Computed values

Cu$_{5}$(NH$_{3}$)$_{4}$(CN)$_{6}$ (space group P2$_{1}$/c, monoclinic) by r2SCAN+rVV10 -> gap slope with pressure 65.7 meV/GPa, theoretical gap slope with log volume -1.45 eV, theoretical least direct gap slope with log volume -1.68 eV, hydrostatic bulk modulus 22.0 GPa
CoInTaSe$_{3}$ (space group P2$_{1}$/m, monoclinic) by r²SCAN -> states at the Fermi level per eV per atom of its element (Co 3d) 0.36, states at the Fermi level per eV per atom of its element (In 5s) 0.022, states at the Fermi level per eV per atom of its element (In 5p) 0.058, states at the Fermi level per eV per atom of its element (Ta 5d) 0.42, states at the Fermi level per eV per atom of its element (Se 4p) 0.061